DFT results

| compound | symmetry | case | method | remark | result |
|---|---|---|---|---|---|
| L12 TiCo₃ | - | - | PBEsol | the magnetic order is undecided | largest atomic moment 0.24 μB; magnetisation 0.16 T; size of the spin polarisation at Fermi level 32 %; lead of parallel spins over the best other order 1 meV per magnetic atom |
| Pb₇SnS₈ | Fm3̄m | - | SOGGA | - | shear modulus (Hill average) 32.51 GPa; Young's modulus (Hill average) 82.89 GPa; elastic constant C11 155.2 GPa; elastic constant C12 14.50 GPa; elastic constant C44 18.24 GPa; Poisson's ratio (Hill average) 0.275 |
| Mg₈Ni₄B | Fd3̄m | - | r2SCAN | - | absorption of a small sphere in water (400 to 700 nm) 14 μm²/μm³; absorption of a small sphere in water (700 to 1350 nm) 4.0 μm²/μm³ |
| Zr2VSi2 | P4/mbm | - | r2SCAN | - | field gradient Vzz (Zr) 2.43 ×10²¹ V/m²; field gradient's asymmetry (Zr) 0.04; quadrupole coupling size (Zr) 10.3 MHz; highest NQR line (Zr) 3.10 MHz; field gradient Vzz (V) 1.11 ×10²¹ V/m²; field gradient's asymmetry (V) 0.61 |
| bixbyite In₂O₃ | Ia3̄ | Mg diffusing interstitially, 2+ charge state | HSE06 | - | migration barrier (in all three dimensions) 1.06 eV |
| PbSnTe2 | R3m | -2.4% uniaxial strain along [1-100] | HSE06 | - | lowest optical phonon at the zone centre (negative if imaginary) 40.96 cm⁻¹ |
| SnV2O7 | Pa-3 | - | r2SCAN | - | shear modulus 32 GPa; Young's modulus 83 GPa |
| Rb4DyHo3Se8 | R-3m | - | r2SCAN+rVV10 | - | electron effective mass 0.51 m_e |